First-principles data

Boltzmann transport at a constant relaxation time (r2SCAN's bands fitted to HSE06's, with spin-orbit coupling) run on WSi2 (tungsten disilicide) (space group Fddd) finished: S (undoped, T = 600 K) = -26 uV/K, transport effective mass of electrons for n = 10²⁰ cm⁻³ at 600 K = 0.31 m₀, n-type Seebeck coefficient S (CRTA, n = 10²⁰ cm⁻³, T = 600 K) = -36 uV/K, conductivity effective mass at a hole concentration of 10²⁰ cm⁻³ and 600 K = 0.31 m₀, S (p-type, 10²⁰ cm⁻³, 600 K, constant τ) = 0.0 uV/K, complexity factor (n-type, 10²⁰ carriers/cm³, 600 K) = 2.8
Boltzmann transport at a constant relaxation time (r2SCAN's bands fitted to HSE06's, with spin-orbit coupling) run on Ru16Ge7Si9 (space group R3), temperature: 600, bands: hse06 finished: S (undoped, T = 600 K) = 102 uV/K